DFT results

YScMo2 (P4mm, No. 99) / DFT-r2SCAN / free-carrier plasma energy without interband screening: 3.84 eV / lowest unscreened intraband plasma energy over electric-field directions: 3.03 eV / position of the lowest plasmon resonance: 11.63 eV / solar absorptance of an opaque sample: 40 % / T_vis of a 10 nm film: 21 % / width of the hyperbolic frequency range: 0.00 eV
ordered BeHg0.5Zn0.5S2 (R3m, No. 160) / DFT-r2SCAN / mean atomic volume: 18.3 Å3/atom
LiSrLuS3 (C2/m, No. 12) / DFT-r2SCAN / 44 component of the elastic stiffness tensor in Voigt notation: 39.9 GPa / 55 component of the elastic stiffness tensor in Voigt notation: 38.5 GPa / 66 component of the elastic stiffness tensor in Voigt notation: 38.9 GPa / 15 component of the elastic stiffness tensor in Voigt notation: -1.8 GPa / 25 component of the elastic stiffness tensor in Voigt notation: -1.6 GPa / 35 component of the elastic stiffness tensor in Voigt notation: 2.4 GPa
Ca2Ni5Zn12 (R-3m, No. 166) / DFT-r2SCAN / free-carrier plasma energy without interband screening: 3.95 eV / lowest unscreened intraband plasma energy over electric-field directions: 3.40 eV / position of the lowest plasmon resonance: 12.51 eV / quasi-static Q_LSPR (−ε1/ε2) at 633 nm: 0.51 / solar absorptance of an opaque sample: 33 % / T_vis of a 10 nm film: 29 %